With r²SCAN+rVV10, we obtain for Ba2SbS3 [Immm, orthorhombic] a ⟨q_Bader⟩(Ba) of 1.48 e, a ⟨q_Bader⟩(Sb) of 0.75 e and a ⟨q_Bader⟩(S) of -1.24 e.
Calculations on NaLiSrBr4 [Cm, monoclinic] with PET-OMAD-S (machine-learned potential) yield a cell volume per atom of 30.6 Å^3/atom.
With r²SCAN+rVV10, we obtain for a-Te0.56Sb0.27S0.12Ge0.05 (remark: a learned potential made the glass; this method failed its lab check; its conductivities tend to be low) an AF thermal conductivity at 600 K of 0.151 W/m·K.
Calculations on Cu2ZnGeS4(001) on CaTiO3(010) with r²SCAN+rVV10 with HSE06 band edges yield a valence band offset ΔEv (positive if lower in the substrate) of 2.07 eV and a conduction band offset ΔEc (positive if lower in the substrate) of -0.20 eV.
With r²SCAN with hybrid band edges, we obtain for a-Ta2Zr2O9/GaN (remark: a learned potential made the glass; this method failed a lab check: barrier for electrons) a conduction band discontinuity (insulator relative to the semiconductor) of 1.381 eV.
With r²SCAN+rVV10, we obtain for LiTl2PaTe4 [P2/m, monoclinic] a hole eff. mass (2° from ab-plane normal) of 0.38 m_0, a hole eff. mass (b direction) of 1.4 m_0 and a hole effective mass at 2 degrees from the crystallographic a direction of 1.5 m_0.
Calculations on Co2Pd3Fe [Pmm2] (-1% uniaxial strain along [001]) with PBEsol yield a density of states within about 0.2 eV of the Fermi energy of 0.998 states/eV per atom, a spin polarisation near the Fermi level of -73.05 % and a maximum atom-resolved spin moment of 3.024 Bohr magnetons.
Calculations on YNi3Pt2 [P6/mmm] with r²SCAN yield a site-resolved magnetic moment (Y) of -0.05 Bohr magnetons, a site-resolved magnetic moment (Ni) of 0.65 Bohr magnetons and a site-resolved magnetic moment (Pt) of 0.15 Bohr magnetons.